NaBi(SeO4)2 [C2/m]; r2SCAN; mean Bader basin volume (Na) 8.8 Å³; mean Bader basin volume (Bi) 17.9 Å³; mean Bader basin volume (Se) 8.7 Å³; mean Bader basin volume (O) 17.4 Å³
Mo4Cr4Mn4Si23(010) surface [C2], no spin; r2SCAN (remark: may be polar); surface energy 2.1 J/m2
CsUVCl6 [P312]; r2SCAN+U+rVV10; volume 34 Å³/atom
FePd5Cu6 [Immm]; r2SCAN; resistivity times mean free path along worst axis 14.3 ×10⁻¹⁶ Ω m²; spin polarisation of current 53 %
TiNbSe [P4/nmm]; rVV10 (remark: without LO-TO splitting); top optical phonon 246 cm-1
Pd8In2Te [P4/mmm]; r2SCAN; permittivity at 633 nm (ε1) -15; permittivity at 633 nm (ε2) 22
Ba3Pd4Ge2 [C2/m]; r2SCAN; nearest neighbours (Pd–Ge) 2.55 Å; nearest neighbours (Ba–Pd) 3.28 Å
YZnPO [R-3m], oxygen vacancy (V_O); DD-RSH-CAM (remark: further charges may be stable); transition level above valence band (+2/+1) 0.49 eV; transition level below conduction band (+2/+1) 1.79 eV; transition level above valence band (+1/0) 1.09 eV; transition level below conduction band (+1/0) 1.19 eV
Y3PtAuAgIn3 [P3], neutral indium-on-yttrium antisite defect (In_Y), 27-atom cell, from the pure elements; HSE06 (remark: doubtful: it includes the strain energy of another functional's geometry); defect formation energy 2.1 eV
CsAlAsH [P3m1]; evGW@r2SCAN; calculated smallest direct gap 3.517 eV
orthorhombic FeB(210)/L21 Co2FeAl(100); r2SCAN+rVV10; work of separation 4.86 J/m²; shortest distance across 1.89 Å; contact potential 0.90 eV
HoNi4Au [F-43m]; r2SCAN; mean spins with what they induce (Ni) 0.34 μB